{"formula": "Ag4SnSe5", "sg": "I4/m", "case": "neutral Ag-on-Sn antisite, 40-atom cell", "xc": "HSE06", "density of states within about 0.4 eV of the Fermi energy [states/eV per atom]": 0.366}
{"formula": "C14H16N2OS", "sg": "P2_1", "xc": "r²SCAN+rVV10 shifted to the HSE06 gap", "refractive index for 589 nm light polarised parallel to the b-axis": 1.72, "refractive index for 589 nm light polarised parallel to the c-axis": 1.84, "index of refraction for 589 nm light polarized perpendicular to the bc-plane": 1.93}